Simulation summary

According to r²SCAN, SrCu₂Sb₂ [I4/mmm, No. 139] has an imaginary part of the interband dielectric function at 0.5 eV of 12, an imaginary part of the interband dielectric function at 0.75 eV of 16, an imaginary part of the interband dielectric function at 1 eV of 19, an imaginary part of the interband dielectric function at 1.25 eV of 30, an imaginary part of the interband dielectric function at 1.5 eV of 19 and an imaginary part of the interband dielectric function at 2 eV of 12. At the r²SCAN level, rock salt ScP shows a 3d-projected local density of states at the Fermi level per eV per scandium atom of 0.12 and a 3p-projected local density of states at the Fermi level per eV per phosphorus atom of 0.080. At the r2SCAN+rVV10 level, ZnIn2Cl2F2 [C2/m] shows a heat of formation of -1.68 eV per atom. According to r²SCAN, Sm₁₀S₁₉ [P4₂/n, No. 86] has an effective mass of conduction electrons within the a–b plane of 0.33 m0 and an electron effective mass along c of 0.65 m0. At the r²SCAN level, RaBi₂O₆ [P3̄1m, No. 162] shows an atomic volume of 18.2 Å3/atom. According to r2SCAN with HSE06 band edges, S on Zn's site in cubic ZnIn2S4 [Fd-3m] (remark: further charges may be stable) has a (2+/1+) charge transition level above the VBM of 0.67 eV, a (2+/1+) charge transition level below the CBM of 1.69 eV, a (1+/0) charge transition level above the VBM of 0.87 eV, a (1+/0) charge transition level below the CBM of 1.49 eV, a (0/1−) charge transition level above the VBM of 1.58 eV and a (0/1−) charge transition level below the CBM of 0.78 eV. According to HSE06, MgMnScS₄ [C2/c, No. 15] has a theoretical band-gap energy of 1.23 eV. According to r²SCAN, KNaGdTaO₅ [P4/nmm, No. 129] (at 300 K) has a median heat-carrier MFP of 26 nm, a median group velocity vg of the heat carriers of 2.3 km s⁻¹ and a median lifetime of heat-carrying phonons of 11 ps. At the GGA-PBEsol level, ordered Cd₀.₂₅Zn₀.₇₅S [R3m, No. 160] shows a lowest optical-branch frequency at the BZ center (negative for an imaginary mode) of 41.24 cm^-1, a mean high-frequency relative permittivity of 6.168, a long-wavelength index of refraction (isotropic average) of 2.484 and a birefringence Δn (ne − no) of 0.042. According to r2SCAN+rVV10, Hg₃Se₂S [Cc, No. 9] (remark: may be too low, without LO-TO splitting) has a maximum phonon frequency of 267 cm^-1. At the r²SCAN level, NbPt12Ga3 [P4/mmm] shows a bulk modulus B0 of 241 GPa. At the r²SCAN level, Sc₆GaN₇ [Immm, No. 71] shows a lowest optical-branch frequency at the BZ center (negative for an imaginary mode) of 39.07 cm^-1.